At the r²SCAN+rVV10 level, the neutral point defect Vac_O in a sheet of CaO4Cl2 (28-atom host supercell, chemical potentials taken from the elemental phases) shows a formation energy of 0.3 eV. At the PBEsol level, In3Ga4NAs6 (Cm) shows a lowest optical phonon at the zone centre (negative if imaginary) of 44.18 cm⁻¹.